First-principles data

SrGaGe (P3m1) was studied in DFT (r2SCAN), where its energy above hull equals 13 meV/atom, its cohesive energy equals 3.46 eV/atom, its states at Fermi level equals 0.38 per eV per atom, its unenhanced Sommerfeld coefficient equals 2.67 mJ/(mol K²) and its density equals 5.10 g/cm³.
Ba2SrCaSe4 (P2/m) was studied in r2SCAN+rVV10, where its vibrational entropy (50 K) equals 45.6 J/(mol K), its vibrational entropy (100 K) equals 133.6 J/(mol K), its vibrational entropy (200 K) equals 255.2 J/(mol K), its vibrational entropy (298 K) equals 332.0 J/(mol K), its vibrational entropy (600 K) equals 468.8 J/(mol K) and its vibrational entropy (1000 K) equals 570.4 J/(mol K).
ZrPdAuIn (F-43m) was studied in PBEsol+DMFT, where its electronic heat capacity coefficient γ equals 3.672 mJ/(mol K²).
Within PBEsol+DMFT, Zr2VS4Se2 (P3m1) (under an applied pressure of 4 GPa) is found to have an electronic heat capacity coefficient γ of 16.263 mJ/(mol K²).
Within r2SCAN+rVV10, Sc2BiTe (R-3m) is found to have an energy above hull of 41 meV/atom, a cohesive energy of 4.46 eV/atom, a states at Fermi level of 0.54 per eV per atom, an unenhanced Sommerfeld coefficient of 5.12 mJ/(mol K²), a density of 6.81 g/cm³ and a formation energy with spin-orbit coupling of -1.071 eV/atom.
Within DFT (r2SCAN), Y3Mn2N6 (I4/mmm) is found to have an energy above hull of 104 meV/atom, a cohesive energy of 5.50 eV/atom, a states at Fermi level of 0.25 per eV per atom, an unenhanced Sommerfeld coefficient of 6.4 mJ/(mol K²) and a density of 5.79 g/cm³.
Within DFT (r2SCAN), the NiGa5 IMC is found to have a volume change on forming from the elements of -11.3 %, a heat of formation of -88.8 kJ/mol and an energy above competing phases of 14.4 kJ/mol.
MnFeOTe (P2_1/m) was studied in DFT (r2SCAN), where its isochoric heat capacity (50 K) equals 29.2 J/(mol K), its isochoric heat capacity (100 K) equals 55.2 J/(mol K), its isochoric heat capacity (200 K) equals 79.6 J/(mol K), its isochoric heat capacity (298 K) equals 88.8 J/(mol K), its isochoric heat capacity (600 K) equals 96.8 J/(mol K) and its isochoric heat capacity (1000 K) equals 98.8 J/(mol K).
Experiment gives TaN (phase not stated) a standard entropy of 42.7 J/(mol K) (298 K). tantalum(III) nitride (TaN) (I4_1md) was studied in DFT (r2SCAN), where its vibrational entropy (50 K) equals 1.2 J/(mol K), its vibrational entropy (100 K) equals 6.8 J/(mol K), its vibrational entropy (200 K) equals 21.4 J/(mol K), its vibrational entropy (298 K) equals 34.6 J/(mol K), its vibrational entropy (600 K) equals 64.0 J/(mol K) and its vibrational entropy (1000 K) equals 88.2 J/(mol K).
Within r2SCAN+rVV10, Cs2Ba3Cu2Sb2S10 (C2/m) is found to have an isochoric heat capacity (50 K) of 194 J/(mol K), an isochoric heat capacity (100 K) of 321 J/(mol K), an isochoric heat capacity (200 K) of 416 J/(mol K), an isochoric heat capacity (298 K) of 445 J/(mol K), an isochoric heat capacity (600 K) of 466 J/(mol K) and an isochoric heat capacity (1000 K) of 471 J/(mol K).
Within DFT (r2SCAN), Sc6PdAs2S3 (C2/m) is found to have an energy above hull of 71 meV/atom, a cohesive energy of 5.26 eV/atom, a states at Fermi level of 0.46 per eV per atom, an unenhanced Sommerfeld coefficient of 13.0 mJ/(mol K²) and a density of 4.52 g/cm³.
Ni2ZnSi2 (P-3m1) was studied in DFT (r2SCAN), where its energy above hull equals 17 meV/atom, its cohesive energy equals 4.40 eV/atom, its states at Fermi level equals 0.22 per eV per atom, its unenhanced Sommerfeld coefficient equals 2.65 mJ/(mol K²) and its density equals 6.37 g/cm³.
Within r2SCAN+rVV10, Tl3Pu2SnTe6 (C2/m) is found to have an energy above hull of 18 meV/atom, a cohesive energy of 3.53 eV/atom, a states at Fermi level of 0.30 per eV per atom, an unenhanced Sommerfeld coefficient of 8.4 mJ/(mol K²), a density of 7.88 g/cm³ and a formation energy with spin-orbit coupling of -0.745 eV/atom.
L10 VPt (-2% [001] uniaxial strain) was studied in PBEsol+DMFT, where its electronic heat capacity coefficient γ equals 4.406 mJ/(mol K²).
Within r2SCAN+rVV10, Ba8Sb5Te (I-4) is found to have an energy above hull of 15 meV/atom, a cohesive energy of 3.88 eV/atom, a states at Fermi level of 0.71 per eV per atom, an unenhanced Sommerfeld coefficient of 23.4 mJ/(mol K²), a density of 5.35 g/cm³ and a formation energy with spin-orbit coupling of -1.437 eV/atom.
Ca3SbP (Pmmn) was studied in r2SCAN+rVV10, where its vibrational entropy (50 K) equals 20.5 J/(mol K), its vibrational entropy (100 K) equals 61.5 J/(mol K), its vibrational entropy (200 K) equals 128.5 J/(mol K), its vibrational entropy (298 K) equals 174.0 J/(mol K), its vibrational entropy (600 K) equals 258.5 J/(mol K) and its vibrational entropy (1000 K) equals 321.5 J/(mol K).